Simulation summary

According to G₀W₀@r2SCAN, rock salt SrO in Fm-3m has a minimum vertical gap from one-shot GW before the excitonic correction of 5.73 eV.
At the G₀W₀@r2SCAN level, CaO2 in P3121 (gap: G0W0) shows a minimum vertical gap from one-shot GW before the excitonic correction of 7.06 eV.